Computed values

the RPA on the bulk modulus (on r2SCAN's orbitals) predicts that Sc5PS4 (space group Immm) has a bulk modulus K calculated within the RPA of 105 GPa.